SnO, sheet, +2% biaxial strain in its plane by DFT-PBEsol → energy relative to the unstrained cell 5.898 meV/atom, mean in-plane stress, positive in tension 1.410 N/m
ThV$_2$O$_6$ in Cmmm by DFT-r2SCAN (remark: the magnetic order is undecided) → magnetic moment 0.22 μB per atom
Rb$_3$Sr$_2$Pd$_{10}$Tl$_5$ in C2/m by DFT-r2SCAN → density 7.75 g/cm³, energy above competing phases 40 meV/atom, cohesive energy 3.17 eV/atom, states at Fermi level 0.37 per eV per atom
ZrBe$_2$ in P6$_3$/mmc by anisotropic Eliashberg theory in PBEsol → superconducting temperature by anisotropic Eliashberg theory 0.0 K
EuNi$_4$B in P6/mmm by DFT-r2SCAN → shear modulus 70 GPa, Young's modulus 183 GPa
GdTcO$_4$I$_2$ in I$\bar{4}$m2 by r2SCAN+rVV10 → formation energy -1.82 eV per atom
LaSiGeNbO$_8$ in I$\bar{4}$m2 by DFT-PBEsol → elastic Debye temperature 463.2 K
BiTeI in P3m1 by vdW-DF3-opt2 → density 6.78 g/cm³, energy above competing phases -32 meV/atom; vs expt.: density 6.91 g/cm³ (experimental density)